magnesium cadmium cobalt oxide Mg₂CdCo₂O₅ (space group P1, #1)
functional: PBE+U
unit-cell volume (Z = 1): 105.8 Å³